Formula & Symmetry & Theory & Formation energy [eV atom⁻¹] \\
\hline
tetragonal LaRh$_2$Sb$_2$ & No. 129 & r²SCAN & -0.9 \\